First-principles data

Task: estimate the optPBE-vdW result for Cr2TaNbC4 [Cmmm] (remark: doubtful: it includes the strain energy of another functional's geometry).
Answer: energy relative to the P2/m order 32.60 meV/atom